First-principles data

Q: What does r2SCAN give for Li2MgSiO4 (#14)?
A: The elastic modulus c46 is 0.5 GPa.